Simulation summary

Within r2SCAN+rVV10 shifted to the HSE06 gap, RbNa2NpCl6 [R3] is found to have a threshold energy for direct absorption of 1 per micrometer of 5.18 eV, a computed absorption edge offset above Eg of 1.33 eV, a threshold energy for direct absorption of 10 per micrometer of 5.30 eV, an α_direct at λ = 589 nm of 0.00 per μm and a limiting efficiency of a 0.5-micrometre-thick solar cell based on the direct absorption spectrum of 0.0 %. Within r2SCAN+rVV10 with HSE06 band edges, a Te self-interstitial (Te(i)) in BaMgTe2 [Pnma, no. 62] (remark: further charges may be stable) is found to have an emission linewidth at 300 K for hole capture by the -1 charge state of 0.45 eV. Y2AlCrO6 [P2_1/c, no. 14] was studied in r2SCAN+U, where its largest sphere-integrated spin magnetisation equals 2.40 μ_B and its stabilization energy of the best altermagnetic state over the best competing magnetic state equals -0.6 meV per magnetic atom. Sc6Si2PSe3 [C2/m, no. 12] was studied in r²SCAN, where its single-crystal elastic constant C11 equals 183 GPa, its single-crystal elastic constant C12 equals 35.3 GPa, its single-crystal elastic constant C13 equals 37.4 GPa, its single-crystal elastic constant C22 equals 153 GPa, its single-crystal elastic constant C23 equals 64.5 GPa and its single-crystal elastic constant C33 equals 154 GPa. the Pd2Si (213) surface [I4/mmm, no. 139] was studied in r²SCAN, where its specific surface energy equals 1.2 J/m². Sc2Ag3Zn4 [P-3m1] was studied in r²SCAN, where its ħω_p equals 4.05 eV, its √⟨v_F²⟩ equals 5.74 ×10⁵ m/s, its product of electrical resistivity ρ and carrier mean free path λ equals 18.3 ×10⁻¹⁶ Ω m², its minimum plasma energy ħω_p equals 3.68 eV, its max. plasma freq. equals 4.22 eV and its resistivity–mean free path product along the best axis equals 16.6 ×10⁻¹⁶ Ω m². SrV4O10 [P-1, no. 2] was studied in r2SCAN+U, where its electron occupation of the 3d subshell per vanadium atom equals 2.9, its vanadium 3d band centre (filled states only, valence band top at zero) equals -4.40 eV, its electron occupation of the 2p subshell per oxygen atom equals 4.8 and its oxygen 2p band centre (filled states only, valence band top at zero) equals -4.00 eV. Within r²SCAN, CaMg2Au6 [Immm, no. 71] is found to have an electron occupation of the 5d subshell per gold atom of 9.8 and a mean energy of the filled gold 5d states measured from the Fermi level of -4.49 eV. CaYCuAg [F-43m, no. 216] was studied in r²SCAN, where its absorption cross section per unit volume of a small sphere in water from 400 to 700 nm equals 37 μm²/μm³ and its absorption cross section per unit volume of a small sphere in water from 700 to 1350 nm equals 8.3 μm²/μm³. Within a dielectric-dependent hybrid+SOC, the interface of Sr0.5Ca0.5SnO3 with Ba0.5Pb0.5HfO3 (substrate: PrScO3(001)) is found to have a hole barrier from Sr0.5Ca0.5SnO3 into Ba0.5Pb0.5HfO3 of -1.187 eV, a computed bandgap of Sr0.5Ca0.5SnO3 of 4.485 eV and a computed bandgap of Ba0.5Pb0.5HfO3 of 3.961 eV. P-3m1 Ta2C(10-10) on Pm-3m CsHgF3(100) was studied in r2SCAN+rVV10, where its shortest interfacial contact distance equals 1.94 angstrom and its interface dipole equals -0.663 eV. Within LDA, substitutional Bi on the Ta site (Bi(Ta)) in anti-CdI2-type Ta2C (site fraction 1/18) is found to have an electronic DOS in a window of about ±0.4 eV centered on the Fermi energy of 0.312 states/eV per atom. Nb2VW8 [C2/m, no. 12] was studied in r²SCAN, where its density of states at the Fermi level equals 0.39 per eV per atom. BaAu3Sn4 [P4/mmm, no. 123] was studied in r²SCAN, where its K0 equals 69 GPa. Within r²SCAN, TiFeSb [F-43m, no. 216] is found to have a net magnetic moment μ of 0.3 μB per atom. SrFeCoSi2 [I-4m2, no. 119] was studied in r2SCAN+SOC, where its spin magnetization equals 0.08 T.